Compound; Space group; Method; Result
Al4HfNbC5; R3m, #160; MACE-MPA-0 (machine-learned potential); unit cell volume (hexagonal axes, Z = 3) 386.6 Å³
Ru3NiGa2; P-3m1; GGA-PBEsol; "conventional cell volume 77.36 Å³; number of formula units Z 1"
Pb5Se4Te; I4/m; PET-OMat-S (machine-learned potential); "cell volume V 622.1 Å³; number of formula units Z 2; volume per atom 31.10 Å³"
ZrTa3C4; Pm-3m, #221; OFR2; "cell volume V (Z = 1) 91.81 Å³; volume per atom 11.48 Å³"
HfNbAg; P4/nmm, #129; BLYP; "volume of the conventional unit cell 119.5 Å³; number of formula units Z 2"
Nb2VO7; C2, #5; r²SCAN+U+rVV10; volume of the unit cell (60 atoms) 789.6 Å³
Mn3Co2Pt3Ni4; P2/m; GGA-PBEsol; unit-cell volume (Z = 1) 145.9 Å³
W3Nb; Cmmm, #65; PW91; "cell volume V 132.6 Å³; number of atoms in the cell 8"
W2S3Se; P2/m, #10; PBE+D3(BJ); "volume of the unit cell (12 atoms) 216.0 Å³; volume per atom 18.00 Å³"
Ag2HgSiSSe3; Cm, #8; r²SCAN-L; "unit cell volume 401.3 Å³; number of atoms in the cell 16"
BaTiS2O; P4/mmm; MACE-MPA-0 (machine-learned potential); "cell volume (5 atoms) 97.99 Å³; volume per atom 19.60 Å³"
CI4; I-42m; rev-vdW-DF2; "unit cell volume 359.3 Å³; number of atoms in the cell 10"
BaB2S4; Cc, #9; r²SCAN; "volume of the conventional unit cell 605.9 Å³; number of atoms in the cell 28; volume per atom 21.64 Å³"
zinc(II) sulfide; P4/nmm, #129; r²SCAN+rVV10; "cell volume V 77.00 Å³; number of atoms in the cell 4"
fergusonite yttrium orthoniobate; -; HSE; "cell volume 293.5 Å³; number of atoms in the cell 24"
InAlPSb; Pmm2, #25; GGA-PBEsol; cell volume (4 atoms) 86.54 Å³
Ru3Rh; P-6m2, #187; GGA-PBE; "cell volume 55.38 Å³; number of formula units Z 1; volume per atom 13.85 Å³"
Zn3AsTe2; Cmc2_1, #36; r²SCAN+rVV10; "unit cell volume 617.3 Å³; number of formula units Z 4; volume per atom 25.72 Å³"
SrMgCu2Hg2; P-3m1, #164; HSE12s; "unit-cell volume 134.9 Å³; number of atoms in the cell 6"
Y2In3Ga3P8; P3m1, #156; r²SCAN; "unit cell volume 398.3 Å³; number of formula units Z 1; volume per atom 24.89 Å³"
CdZnTe2; R3m, #160; GGA-PBEsol; "unit cell volume (hexagonal axes) 372.5 Å³; number of atoms in the cell 12"
Sn3Si7; R3m, #160; GFN1-xTB (tight binding); "cell volume (hexagonal axes) 742.9 Å³; number of formula units Z 3"
V2O5; I4/mmm; PET-OMAD-S (machine-learned potential); "cell volume 213.0 Å³; number of atoms in the cell 14; volume per atom 15.22 Å³"
W2Mo5; R-3m, #166; r²SCAN; "unit cell volume (hexagonal axes) 329.9 Å³; number of formula units Z 3"